Calculated properties

[r²SCAN+SOC] La2FeAgN [P4/mmm]: m_orb(Fe) for M ∥ c = 0.060 μB
[r²SCAN+rVV10 shifted to the HSE06 gap] Cs2CaCdBi2 [P-4m2]: calculated onset energy in excess of the band gap E_g = 0.14 eV, optical absorption edge at 10 μm⁻¹ (direct transitions only) = 1.97 eV, direct-transition absorption coefficient α(589 nm) = 25 per μm, ideal solar cell efficiency η (thickness L = 0.5 μm, direct absorption) = 22.1 %
[r2SCAN meta-GGA] GaAlO3 [R3c]: cell volume per atom = 9.0 Å³/atom
[r2SCAN meta-GGA] AcN2 [C2/c]: C11 = 193 GPa, C12 = 66.0 GPa, C13 = 71.4 GPa, C22 = 145 GPa, C23 = 84.6 GPa, C33 = 142 GPa
[r2SCAN meta-GGA] TiNiSi [P-62m]: shear modulus = 109 GPa, elastic modulus (E) = 273 GPa
[r²SCAN+rVV10 shifted to the HSE06 gap] C16H16N2 [P21/c]: n(589 nm) at 37° from c = 1.64, refractive index n along [010] at λ = 589 nm = 1.95, index of refraction at 50° to the a-axis for a wavelength of 589 nm = 2.44
[r2SCAN meta-GGA] Ca3Lu4O9 [R3]: static k value = 15.9
[r2SCAN meta-GGA] beta-Nb2C [P-31m], (20-21) surface: specific surface energy = 2.96 J/m2
[r²SCAN+rVV10, averaged at 300 K] α-Ge3N4: direction-averaged hole mass = 1.47 m_0
[r²SCAN with HSE06 band edges] Li4WO5 [P-1], S_O defect, site 2i at 0.17 0.81 0.57 (remark: further charges may be stable): spectral width of the emission at T = 300 K (e⁻ capture, initial q = +1) = 0.67 eV
[DFT-LDA] Cu2Ga2STe3 [Pc], P1 order with 42% unlike pairs (remark: doubtful: it includes the strain energy of another functional's geometry): total energy with respect to the C2-ordered phase = 6.394 meV atom⁻¹
[r²SCAN+U] PtCrTaO6 [P42nm]: maximum sphere-projected spin moment = 2.40 μB, energy difference E_non-AM − E_AM between the most stable non-altermagnetic and altermagnetic orders = -2.8 meV per magnetic atom
[SCAN] Pb4CaTe5 [R-3m]: calculated minimum vertical band gap = 1.123 eV
[r2SCAN meta-GGA] Rb2NpO2Br4 [C2/m], neptunium-237 Mössbauer spectra: isomer shift (IS) at the Np site relative to NpAl2 = -41 mm/s
[r2SCAN meta-GGA] double perovskite NaSm2IrO6: mean Bader atomic volume of sodium = 6.9 Å^3, mean Bader atomic volume of samarium = 15.2 Å^3, mean Bader atomic volume of iridium = 11.0 Å^3, mean Bader atomic volume of oxygen = 13.0 Å^3
[DFT (PBEsol)] TiNi4Zn2Ge [P4/mmm]: lowest optical phonon frequency at Γ (imaginary shown as negative) = 69.60 cm-1
[r²SCAN shifted to the HSE06 gap] Li3Y(BO3)2 [P21/c]: long-wavelength refractive index = 1.65, optical permittivity ε_opt = 2.72, RI at 589 nm = 1.66, birefringence Δn at long wavelengths = 0.047, birefringence Δn at 589 nm = 0.048, reciprocal dispersive power = 65
[ensemble Monte Carlo (on r²SCAN's valleys corrected by HSE06)] spinel ZnCo2S4: drop in electron drift velocity from its peak to its value at twice the peak field = 6 %, peak drift velocity v_p of electrons = 0.52 10⁷ cm/s, electric field to reach 90% of the maximum electron drift velocity = 64 kV/cm, longitudinal electron mobility (∥ E, Monte Carlo) = 170 cm²/Vs, electron ⟨E⟩ at 100 kV/cm = 0.123 eV, transient electron drift velocity averaged over the initial 50 nm at 100 kV/cm = 0.548 10⁷ cm/s
[rVV10] InSbS3 [Cmc21], -1.2% uniaxial strain along [010]: elastic strain energy = 0.464 meV atom⁻¹, longitudinal stress in uniaxial tension (+) or compression (−) = -0.510 GPa
[r²SCAN+SOC] K2Mg5Sn3 [I4/mmm] (remark: The undoped crystal's own electrons and holes change the coefficient by 10 μV/K or more up to 10²¹ per cm³ at 300 K, up to 10²¹ at 600 K and up to 10²¹ at 900 K, and the second set's often at heavier doping and lower temperature too. Those values, of which some even have their sign reversed, hang on the overlap, and on giving electrons and holes the same relaxation time. r2SCAN can close a real gap. HSE06 gives these bands no gap): intrinsic Seebeck coefficient at 300 K with DOS scattering = -24 μV K⁻¹, intrinsic Seebeck coefficient at 600 K with DOS scattering = -71 μV K⁻¹, intrinsic Seebeck coefficient at 900 K with DOS scattering = -83 μV K⁻¹
[r²SCAN+rVV10] CH4CsN3 [Pnma] (remark: without LO-TO splitting): top zone-centre optical mode = 3443 cm-1
[HSE06+BSE] elpasolite Rb2NaInF6: binding energy of the lowest zero-momentum exciton = 2.356 eV, lowest optically allowed excitonic transition energy = 5.774 eV, real part of the complex refractive index at 589 nm with excitonic effects = 1.497
[r²SCAN+rVV10] Sn2P2O7 [C2/c]: effective electron mass in the a direction = 1.6 m_0, electron effective mass along [010] = 2.7 m_0, effective mass of electrons along the ab-plane normal = 4.1 m_0
[r2SCAN meta-GGA] NaScTiO4 [P21], no spin: formation enthalpy = -3.24 eV per atom